DFT results

According to r²SCAN, Fe5B3 (space group No. 140) has a modulus of rigidity (G) of 149 GPa and a modulus of elasticity of 367 GPa.

At the r2SCAN shifted to the HSE06 gap level, YNpGe2O8 (space group I-4m2) shows a static index of refraction (electronic only) of 2.02, an electronic dielectric constant of 4.09, a refractive index at a wavelength of 589 nm of 2.11, a birefringence in the long-wavelength limit of 0.053, a birefringence (λ = 589 nm) of 0.047 and a lowest photon energy with direct absorption coefficient α_dir ≥ 1 μm⁻¹ of 2.65 eV.

According to r²SCAN, La3TiIn12 (space group P4/mmm) has a shortest In–In distance of 3.10 Å, a first-neighbor distance r(Ti–In) of 3.10 Å and a first-neighbor distance r(La–In) of 3.32 Å.

At the GGA-PBEsol level, CsTlIn2ICl3 (space group Pm) (remark: doubtful) shows a hole eff. mass (directional harmonic avg.) of 1.916 mₑ.

According to r2SCAN+rVV10, InGaP2 (100) (P-4m2) [zincblende (110)] with a ScPd3 (110) (Pm-3m) overlayer has a closest atomic contact across the interface of 2.39 Å and an interface dipole of -0.43 eV.

At the r2SCAN+rVV10 level, MgAg2GeSe4 (space group No. 82) shows a band center ε_4p − E_VBM of occupied Se states of -2.72 eV.

According to r2SCAN with HSE06 band edges, As on Ga's site in InGa7As8 (space group F-43m) (site 24g at 0.0 0.25 0.25) (remark: further charges may be stable) has a luminescence band width at 300 K for capture of a hole by the defect with charge 0 of 0.20 eV.

At the phonons at Γ and the response to a field (r2SCAN) level, half-Heusler PbPdZr (space group No. 216) (temperature: 900, bands: hse06, carriers: electrons, doping: 19) shows a total (electronic + ionic) dielectric constant passed to AMSET of 24.8 and an effective energy of the polar optical phonons of 25 meV.

According to r2SCAN+rVV10, Sr3BiN (110) (Pm-3m) with a ZrH2 (101) (I4/mmm) overlayer has a closest atomic contact across the interface of 2.44 Å.

At the r2SCANh level, Al24GaSc7N32 (space group No. 35) shows a computed band-gap energy of 4.17 eV.

According to r²SCAN, Pt3Ni (space group No. 12) has an ε_1 at 633 nm of -18 and an absorptive part ε_2 of the complex permittivity for 633 nm light of 25.

At the r²SCAN level, Hf(AsO4)F (space group C2/m) (at 600 K) shows a third-order anharmonic force in classically sampled thermal configurations as a percent of the harmonic force of 19, a four-phonon scattering as a percentage of all scattering of heat-carrying phonons of 18 and a wave-like tunneling share of κ_L in percent of 21.

At the r2SCAN+U level, LiLa2MnO6 (space group R-3) shows a volume per atom of 11.4 Å3/atom.

According to HSE, VCs2Se3 (space group No. 12) has a computed minimum direct band gap of 2.36 eV and a computed energy gap including spin-orbit interaction of 2.32 eV.

At the PBEsol+DMFT level, MoSi2 (space group No. 62) shows a computed band-gap energy of 0.00 eV.

At the r²SCAN level, SnB2O3F2 (space group P31m) shows a B/G of 1.25, a longitudinal wave speed c_L of 5.47 km/s, a transverse elastic wave velocity v_t of 3.40 km/s, a mean sound velocity v_m of 3.75 km/s, a Debye temperature T_D of 509 K and a minimum lattice thermal conductivity κ_min of 1.4 W/(m K).

At the r2SCAN+rVV10 level, PtSr2SbN (space group No. 123) shows an enthalpy of formation of -0.92 eV atom⁻¹.

According to r2SCAN + spin-orbit coupling, Rh2SrGe2 (space group No. 139) (remark: The undoped crystal's own electrons and holes change the coefficient by 10 μV/K or more up to 10²¹ per cm³ at 300 K, up to 10²¹ at 600 K and up to 10²¹ at 900 K, and the second set's often at heavier doping and lower temperature too. Those values, of which some even have their sign reversed, hang on the overlap, and on giving electrons and holes the same relaxation time) has an undoped conductivity σ divided by scattering time τ at 300 K of 340 ×10¹⁸ per Ω m s, an undoped conductivity σ divided by scattering time τ at 600 K of 330 ×10¹⁸ per Ω m s and an undoped conductivity σ divided by scattering time τ at 900 K of 330 ×10¹⁸ per Ω m s.

According to r²SCAN, SnHfCa2O6 (space group No. 14) has an elastic stiffness C11 of 276 GPa, an elastic stiffness C12 of 124 GPa, an elastic stiffness C13 of 95.2 GPa, an elastic stiffness C22 of 315 GPa, an elastic stiffness C23 of 97.5 GPa and an elastic stiffness C33 of 304 GPa.

At the r²SCAN level, CuPd5 (space group No. 12) shows a computed band-gap energy of 0.00 eV.

At the r2SCAN+rVV10 with HSE06 band edges level, S on the O site in TaOI2 (space group No. 12) (chemical potential limit: equilibrium with host decomposition phases) shows a ΔE_f(q = 0) with the Fermi energy at the VBM of 2.22 eV, a ΔE_f(q = -1) with the Fermi energy at the VBM of 3.81 eV and a ΔE_f(q = -2) with the Fermi energy at the VBM of 5.99 eV.

According to r²SCAN, BiKFr2F6 (space group No. 225) has a conduction-band effective mass of 1.40 mₑ.

At the HSE level, a complex of H in an interstitial position and Hf on the Al site in α-Al2O3 shows an E_bind (Hf(Al)⁺ + H(i)⁺ -> (Hf(Al)–H(i))²⁺, isolated defects minus complex) of -0.26 eV, an E_bind (Hf(Al)⁺ + H(i)⁻ -> (Hf(Al)–H(i))⁰, isolated defects minus complex) of 2.15 eV, an E_bind (Hf(Al)⁰ + H(i)⁻ -> (Hf(Al)–H(i))⁻, isolated defects minus complex) of 1.38 eV and an E_bind (Hf(Al)⁻ + H(i)⁻ -> (Hf(Al)–H(i))²⁻, isolated defects minus complex) of 0.87 eV.

According to r²SCAN, Sn2HgZnO6 (space group No. 146) has a softest optical mode frequency at q = 0 (negative if unstable) of 69.10 cm⁻¹.